DFT results

Calculations on Au9CuAg2 in Cmmm with SevenNet-l3i5 (machine-learned potential) yield a volume of the unit cell (24 atoms) of 423.2 Å³. Calculations on K2NiF4-type Ca2GeO4 with r²SCAN yield a unit cell volume (14 atoms) of 164.0 Å³. With PET-MAD-S 1.6 (machine-learned potential), we obtain for Ga4Al3N5AsP in No. 8 a unit cell volume (Z = 2) of 375.0 Å³ and a volume per atom of 13.39 Å³. Calculations on InAl4P3As2 in No. 44 with GFN1-xTB (tight binding) yield a volume of the unit cell of 445.8 Å³, a number of formula units Z of 2 and a volume per atom of 22.29 Å³. Calculations on KRb3I4 in Cmmm with HSE06 yield a volume of the conventional unit cell of 802.4 Å³ and a number of formula units Z of 2. Calculations on Zr2TiS2Se4 in No. 12 with rVV10 yield a unit cell volume of 431.6 Å³, a number of atoms in the cell of 18 and a volume per atom of 23.98 Å³. With HSE06+D3, we obtain for CCl4 in No. 36 a unit-cell volume of 575.2 Å³ and a number of atoms in the cell of 20. Calculations on VMoN2 in No. 187 with MACE-MPA-0 (machine-learned potential) yield a unit cell volume of 75.86 Å³, a number of atoms in the cell of 8 and a volume per atom of 9.482 Å³. With PBEsol, we obtain for ReSTe in No. 216 a cell volume (Z = 16) of 1003 Å³ and a volume per atom of 20.90 Å³. With AM05, we obtain for MgZnO2 in No. 156 a cell volume of 48.14 Å³, a number of formula units Z of 1 and a volume per atom of 12.03 Å³. Calculations on Nb4Rh5As5 in No. 82 with r²SCAN yield a volume of the conventional unit cell (28 atoms) of 516.6 Å³ and a volume per atom of 18.45 Å³. With r²SCAN, we obtain for Pa3Ge7Si2 in Amm2 a cell volume V (Z = 2) of 480.5 Å³. Calculations on Mo3Al in No. 71 with HSE06 yield a cell volume V (8 atoms) of 121.3 Å³ and a volume per atom of 15.17 Å³. Calculations on InGa4N5 in No. 156 with r²SCAN yield a unit cell volume of 243.4 Å³, a number of atoms in the cell of 20 and a volume per atom of 12.17 Å³. With r2SCAN+rVV10, we obtain for Y6Zr3N8F2 in P-1 a volume of the unit cell of 274.0 Å³ and a number of formula units Z of 1. With r2SCAN+U, we obtain for FeH2P3O10 in No. 14 a conventional cell volume of 747.5 Å³, a number of formula units Z of 4 and a volume per atom of 11.68 Å³.